First-principles data

- MgCo₂Mn₂O₈ (space group #44), temperature: 300: GGA-PBEsol 4ph share of the total scattering rate of heat-carrying phonons in a PBEsol phonon BTE calculation at 300 K 2.7 %, Λ50 (PBEsol phonon BTE, 300 K) 123.4 nm